Computed values

We ran rVV10 on C6H18F2N2Pd (space group C2/m) and found that its unit cell volume (Z = 2) is 447.8 Å³.
When ZrCu2Sn2 (space group I4/mmm) is calculated with hybrid DFT (HSE06), the unit cell volume (10 atoms) is 189.7 Å³ and the volume per atom is 18.97 Å³.
When fluorite-type plumbic oxide is calculated with hybrid DFT (HSE06), the unit cell volume (12 atoms) is 146.6 Å³.
When Sn4As2Se (space group R-3m) is calculated with r2SCAN+rVV10, the unit cell volume (hexagonal axes) is 551.5 Å³ and the number of atoms in the cell is 21.
We ran SevenNet-0 (machine-learned potential) on CsRb2LaI6 (space group R3) and found that its unit cell volume (hexagonal axes) is 1789 Å³ and its number of atoms in the cell is 30.
We ran PBE+U on MgMn3O7 (space group R-3) and found that its unit cell volume (hexagonal axes, 66 atoms) is 749.8 Å³ and its volume per atom is 11.36 Å³.
When Rh2Te (space group Fm-3m) is calculated with DFT (PBEsol), the unit cell volume (Z = 4) is 213.2 Å³ and the volume per atom is 17.77 Å³.
We ran r2SCAN+rVV10 on NaPrSe2 (space group R-3m) and found that its unit cell volume (hexagonal axes, 12 atoms) is 328.0 Å³.
We ran rev-vdW-DF2 on FrRb2Ag3Sb2 (space group R-3m) and found that its unit cell volume (hexagonal axes, 24 atoms) is 824.2 Å³ and its volume per atom is 34.34 Å³.
When Sc2MoC2N (space group Immm) is calculated with DFT (r2SCAN), the unit cell volume is 134.3 Å³, the number of formula units Z is 2 and the volume per atom is 11.19 Å³.
When NiAs-type titanium(II) selenide is calculated with DFT (r2SCAN), the unit cell volume (Z = 2) is 68.60 Å³.
When Ga4B3As7 (space group R3) is calculated with DFT (r2SCAN), the unit cell volume (hexagonal axes) is 775.0 Å³ and the number of atoms in the cell is 42.
We ran PBE+D4 on ordered In0.125Ga0.875P0.125As0.875 (space group Cm) and found that its unit cell volume is 745.9 Å³, its number of atoms in the cell is 32 and its volume per atom is 23.31 Å³.
When ScMnRh6 (space group P4/mmm) is calculated with DFT (r2SCAN), the unit cell volume is 114.2 Å³, the number of formula units Z is 1 and the volume per atom is 14.28 Å³.
When Co2MgSi (space group Immm) is calculated with MS0, the unit cell volume (Z = 2) is 89.40 Å³ and the volume per atom is 11.18 Å³.
We ran DFT (r2SCAN) on Y2Zn3In3 (space group Pmmm) and found that its unit cell volume (8 atoms) is 172.0 Å³.
We ran r2SCAN+D3(BJ) on ordered W0.5Mo0.5S0.5Se1.5 (space group P21/m) and found that its unit cell volume (12 atoms) is 238.9 Å³.
When Pb2ZrTiO6 (space group R3m) is calculated with DFT (PBEsol), the unit cell volume (hexagonal axes, 30 atoms) is 399.3 Å³.
We ran DFT (r2SCAN) on TmNi6Si4 (space group P-6m2) and found that its unit cell volume is 135.3 Å³, its number of formula units Z is 1 and its volume per atom is 12.30 Å³.
When HgAt2 (space group I-42d) is calculated with DFT (r2SCAN), the unit cell volume (12 atoms) is 550.5 Å³.
We ran SevenNet-l3i5 (machine-learned potential) on Ag4Au4Sn (space group Imm2) and found that its unit cell volume (18 atoms) is 337.0 Å³ and its volume per atom is 18.72 Å³.
When Hf4N (space group Cmmm) is calculated with DFT (r2SCAN), the unit cell volume is 185.3 Å³ and the number of atoms in the cell is 10.
We ran SevenNet-0 (machine-learned potential) on ordered Ba0.5Sr0.5AgAs0.5Sb0.5 (space group Imm2) and found that its unit cell volume is 704.1 Å³ and its number of atoms in the cell is 24.
When sodium metaborate (space group Cmc21) is calculated with hybrid DFT (HSE06), the unit cell volume (16 atoms) is 210.7 Å³.